First-principles data

compound & case & functional & remark & defect formation energy (q = +1) [eV] & defect formation energy (q = 0) [eV] & defect formation energy (q = -1) [eV] \\
\hline
amorphous Al$_{0.4286}$O$_{0.4286}$N$_{0.1429}$ & chlorine interstitial defect (Cl$_{\mathrm{i}}$), site-averaged, E$_F$ at the VBM, chemical potential referenced to molecular Cl$_2$ & r2SCAN & the same calculation in HSE06 failed its lab check in oxides; a learned potential made the glass & 0.59 & 1.44 & 2.07 \\